{"compound": "RhSmZn", "space_group": "Pnma, #62", "method": "r2SCAN", "volume of the unit cell (Z = 4) [Å³]": 232.1}
{"compound": "columbite-type MgNb₂O₆", "method": "PBEsol", "volume of the unit cell [Å³]": 405.8, "number of formula units Z": 4}
{"compound": "As₄Ga₂MgSi", "space_group": "I2₁2₁2₁, #24", "method": "r2SCAN+rVV10", "volume of the unit cell [Å³]": 730.2, "number of formula units Z": 4}
{"compound": "LuAgSe2", "space_group": "P-3m1", "method": "r2SCAN+rVV10", "volume of the unit cell (Z = 1) [Å³]": 91.20, "volume per atom [Å³]": 22.80}
{"compound": "AlAs₄Ga₃N₈", "space_group": "P3m1, #156", "method": "PBEsol", "volume of the unit cell [Å³]": 221.5, "number of formula units Z": 1}
{"compound": "Co₇HfV", "space_group": "Cmme, #67", "method": "PBE", "volume of the unit cell (36 atoms) [Å³]": 435.6, "volume per atom [Å³]": 12.10}
{"compound": "AgAlHfPd", "space_group": "F4̄3m, #216", "method": "PBEsol", "volume of the unit cell (16 atoms) [Å³]": 266.1, "volume per atom [Å³]": 16.63}
{"compound": "CrMn₆W", "space_group": "Amm2, #38", "method": "MACE-MPA-0 (machine-learned potential)", "volume of the unit cell (Z = 2) [Å³]": 192.3}
{"compound": "Na3As-type Rb₃Sb", "method": "r2SCAN", "volume of the unit cell [Å³]": 395.5, "number of formula units Z": 2}
{"compound": "Ti7TaSiC3", "space_group": "Cm", "method": "PET-OMAD-S (machine-learned potential)", "volume of the unit cell [Å³]": 345.5, "number of formula units Z": 2}
{"compound": "AgCu₃S₈Si₂Zn₂", "space_group": "C2, #5", "method": "r2SCAN", "volume of the unit cell [Å³]": 594.1, "number of atoms in the cell": 32}
{"compound": "wurtzite AsGa", "space_group": "P6₃mc, #186", "method": "r2SCAN", "volume of the unit cell [Å³]": 91.00, "number of atoms in the cell": 4}
{"compound": "Si₂Ta", "space_group": "Cmcm, #63", "method": "r2SCAN+rVV10", "volume of the unit cell [Å³]": 177.7, "number of atoms in the cell": 12, "volume per atom [Å³]": 14.81}
{"compound": "Ca5MgO6", "space_group": "C2/m", "method": "r2SCAN", "volume of the unit cell [Å³]": 312.7, "number of formula units Z": 2, "volume per atom [Å³]": 13.03}
{"compound": "MgSe₂", "space_group": "I4/mcm, #140", "method": "PBEsol", "volume of the unit cell [Å³]": 245.6, "number of atoms in the cell": 12}
{"compound": "GdHO₂", "space_group": "P4̄2₁m, #113", "method": "r2SCAN", "volume of the unit cell [Å³]": 176.5, "number of formula units Z": 4}
{"compound": "In3GaO6", "space_group": "R-3", "method": "HSE06", "volume of the unit cell (hexagonal axes) [Å³]": 729.0, "number of formula units Z": 6}
{"compound": "GaAlN2", "space_group": "Pmc21", "method": "LDA", "volume of the unit cell [Å³]": 85.48, "number of formula units Z": 2}
{"compound": "Pt3Bi4", "space_group": "C2/m", "method": "r2SCAN", "volume of the unit cell (Z = 2) [Å³]": 349.6, "volume per atom [Å³]": 24.97}
{"compound": "AgAl₃Sc₄", "space_group": "Pmmm, #47", "method": "rev-vdW-DF2", "volume of the unit cell [Å³]": 154.6, "number of formula units Z": 1}
{"compound": "Cd₂KPrS₄", "space_group": "P3̄m1, #164", "method": "r2SCAN", "volume of the unit cell (8 atoms) [Å³]": 215.5}
{"compound": "ScTe₂Tl", "space_group": "R3̄m, #166", "method": "r2SCAN+rVV10", "volume of the unit cell (hexagonal axes, Z = 3) [Å³]": 373.3}
{"compound": "NiPt₂W", "space_group": "I4̄m2, #119", "method": "LDA", "volume of the unit cell (8 atoms) [Å³]": 109.7, "volume per atom [Å³]": 13.72}
{"compound": "Hf2TaSe6", "space_group": "P-3m1", "method": "rev-vdW-DF2", "volume of the unit cell (Z = 1) [Å³]": 213.7}
{"compound": "Cl₂InNa", "space_group": "P4/mmm, #123", "method": "r2SCAN+rVV10", "volume of the unit cell (4 atoms) [Å³]": 111.1}
{"compound": "InLa₂O₆Ti", "space_group": "R3̄, #148", "method": "SevenNet-l3i5 (machine-learned potential)", "volume of the unit cell (hexagonal axes) [Å³]": 404.6, "number of formula units Z": 3}
{"compound": "Sr4TeS3", "space_group": "Pm-3m", "method": "PBEsol", "volume of the unit cell [Å³]": 233.6, "number of atoms in the cell": 8}
{"compound": "Cu4NBr", "space_group": "P-43m", "method": "SevenNet-l3i5 (machine-learned potential)", "volume of the unit cell (Z = 1) [Å³]": 108.0, "volume per atom [Å³]": 18.00}
{"compound": "GeO₃Zn", "space_group": "Amm2, #38", "method": "rigid-ion Morse (force field)", "volume of the unit cell (10 atoms) [Å³]": 139.8}
{"compound": "Mo3P", "space_group": "Pm-3n", "method": "LDA", "volume of the unit cell (8 atoms) [Å³]": 111.1}
{"compound": "NbPdZn₂", "space_group": "P4/mmm, #123", "method": "r2SCAN", "volume of the unit cell [Å³]": 59.62, "number of atoms in the cell": 4}
{"compound": "B₄Lu₂Pd₅", "space_group": "Fmmm, #69", "method": "HSE06", "volume of the unit cell (44 atoms) [Å³]": 593.3}